DFT results

1. RbIn5S8 (space group C2/m): DFT-r2SCAN wavenumber of the most intense infrared band 219 cm⁻¹, intensity of the strongest IR band 1096 km/mol, total infrared absorption intensity 5710 km/mol, highest longitudinal-optic (LO) polar mode frequency 359 cm⁻¹
2. AcSeCl (space group Pnma): r²SCAN+rVV10 average Bader volume per Ac atom 23.7 Å^3, average Bader volume per Se atom 33.9 Å^3, average Bader volume per Cl atom 24.4 Å^3
3. Ag4SbSe5 (space group I4/m): DFT-r2SCAN average Bader volume per Ag atom 18.6 Å^3, average Bader volume per Sb atom 19.8 Å^3, average Bader volume per Se atom 24.7 Å^3
4. LaPtO3 (space group P2_1/m): DFT-r2SCAN La 5d projected DOS at the Fermi level (states/eV per La atom) 0.035, La 4f projected DOS at the Fermi level (states/eV per La atom) 0.021, Pt 5d projected DOS at the Fermi level (states/eV per Pt atom) 0.53, O 2p projected DOS at the Fermi level (states/eV per O atom) 0.19
5. Sr4Hf3SnO12 (space group P-1), fluorine atom occupying an oxygen lattice site, most favourable growth environment for this defect, position 2i, (x, y, z) = (0.29, 0.78, 0.03): r²SCAN with HSE06 band edges (remark: further charges may be stable) ΔHf (EF = E_VBM + Eg/2) 0.42 eV
6. V2Pd3Au2 (space group P-1): DFT-r2SCAN V 3d projected DOS at the Fermi level (states/eV per V atom) 1.30, Pd 4d projected DOS at the Fermi level (states/eV per Pd atom) 0.37, Au 5d projected DOS at the Fermi level (states/eV per Au atom) 0.12
7. Au14GeSb (space group Amm2): DFT-r2SCAN antimony 5s occupation number per atom 1.8, occupied Sb 5s band center relative to the Fermi level -9.45 eV, antimony 5p occupation number per atom 3.4, occupied Sb 5p band center relative to the Fermi level -4.52 eV
8. In4Se3S2 (space group C2/m): DFT-r2SCAN ΔEf -0.63 eV/atom